DFT results

Y3ThFe8 (R3m) was studied in DFT (r2SCAN), where its net magnetic moment equals 1.3 μB per atom.
Within DFT (r2SCAN), Fe6In5Pb (Immm) is found to have a net magnetic moment of 1.2 μB per atom.
VMo3S2Se6 (P3m1) was studied in DFT (PBEsol), where its net magnetic moment equals 0.1 μB per atom.
AgCu5F12 (P-1) was studied in DFT (r2SCAN), where its net magnetic moment equals 0.0 μB per atom.
Within r2SCAN+rVV10, SrFeB (P4/nmm) is found to have a net magnetic moment of 0.0 μB per atom.
Within DFT (r2SCAN), CoScTe (F-43m) is found to have a net magnetic moment of 0.0 μB per atom.
Within r2SCAN+rVV10, K2TaNbTe4 (P-6m2) is found to have a net magnetic moment of 0.0 μB per atom.
TaTiMn4B2 (Amm2) (+0.8% uniaxial deformation along [100]) was studied in SOGGA, where its net magnetic moment equals 0.1 μB per atom.
Within DFT (r2SCAN), Hf3Nb2Fe5Sb5 (Imm2) (remark: the magnetic order is undecided) is found to have a net magnetic moment of 0.0 μB per atom.
Within DFT (r2SCAN), Zr4Ir (I4/m) is found to have a net magnetic moment of 0.0 μB per atom.
Within r2SCAN+rVV10, Cs3PaU2Se6 (C2/m) is found to have a net magnetic moment of 0.0 μB per atom.
Within DFT (r2SCAN), Ti2Zn3Sn (P-62m) is found to have a net magnetic moment of 0.3 μB per atom.
CoPt4 (I4/mmm) (+0.8% biaxial strain parallel to (001)) was studied in DFT (PBEsol), where its net magnetic moment equals 0.6 μB per atom.
Cs2Pb2O3 (Pnna) was studied in hybrid DFT (HSE06), where its net magnetic moment equals 0.0 μB per atom.
LiNiAl2 (Fm-3m) (lattice fixed to that of LiPtAl2) was studied in MS0, where its net magnetic moment equals 0.0 μB per atom.
FeAl (Pm-3m) (+3% shear strain between [001] and [110]) was studied in DFT (LDA), where its net magnetic moment equals 0.3 μB per atom.